Simulation summary

1. orthorhombic Y₆SbSe₄ (space group Cmcm): r²SCAN+rVV10 unit cell volume 1109 Å³, number of formula units Z 4
2. LiAu2 (space group Fd-3m): LDA cell volume V (24 atoms) 447.2 Å³, volume per atom 18.63 Å³
3. tetragonal CuAl₃P₂Se₂ (space group P4̄m2): r²SCAN cell volume (8 atoms) 168.5 Å³
4. orthorhombic GdBeScO₄ (space group Pnma): r²SCAN conventional cell volume 308.8 Å³, number of formula units Z 4, volume per atom 11.03 Å³